Simulation summary

In₂Ag₂Te₃S (No. 5) | r²SCAN+rVV10 | density: 5.79 g/cm³ | energy above competing phases: 22 meV/atom | cohesive energy: 3.15 eV/atom
VNb₆In₂Cl₁₈ (No. 148) | r²SCAN+U | mean Bader charge (In): 0.86 e | mean Bader charge (Nb): 1.39 e | mean Bader charge (V): 1.48 e | mean Bader charge (Cl): -0.64 e
PdIrAs (No. 129) | a learned potential, on a structure that the potential relaxed and DFT didn't | volume by a learned potential, on a structure that it relaxed and DFT didn't: 15.54 Å³ per atom | formation energy by a learned potential, on a structure that it relaxed and DFT didn't: -0.277 eV per atom | energy above rivals by a learned potential, on a structure that it relaxed and DFT didn't: 93 meV per atom
BiYO₂Se (No. 11) | r2SCAN | mean electron mass: 0.64 electron masses
Cd₂HgSe₃ (No. 9), selenium antisite on the cadmium site (Se_Cd), 4a (0.5, 0.08, 0.5) | r²SCAN+rVV10 with HSE06 band edges (remark: further charges may be stable) | zero phonon line (electron capture at charge +1): 0.50 eV | relaxation energy (electron capture at charge +1): 0.46 eV | mean phonon energy (electron capture at charge +1): 18 meV | classical barrier to nonradiative capture (electron capture at charge +1): 0.00 eV
Ni₂ZnK₃F₉ (No. 123) | r²SCAN+U | field gradient Vzz (Zn): 0.82 ×10²¹ V/m² | field gradient's asymmetry (Zn): 0.00 | quadrupole coupling size (Zn): 2.43 MHz | highest NQR line (Zn): 0.728 MHz | field gradient Vzz (Ni): -0.40 ×10²¹ V/m² | field gradient's asymmetry (Ni): 0.00
BaRu2C2 (Fddd) | r2SCAN | unscreened plasma energy of free electrons: 2.56 eV | least unscreened plasma energy over polarisations: 1.76 eV | lowest plasmon: 12.75 eV | sunlight absorbed by an opaque piece: 52 % | daylight through a 10 nm film: 23 % | width of hyperbolic range: 0.00 eV
Gd6FeBi2 (P-62m), Cd substituting for Bi, 1 in 6 | r2SCAN | substitution energy: 1.98 eV